Na6CoBr6Cl2 (R-3m, #166) | r²SCAN+U+rVV10 | E above hull 18 meV atom⁻¹ | density 3.27 g/cm^3